Computed values

vasilite (Pd₁₆S₇) / anisotropic Eliashberg theory in r2SCAN / Tc (anisotropic Eliashberg, r2SCAN): 1.6 K; vs experimental value: superconducting temperature 1.63 K (cubic, nominal Pd2.2S)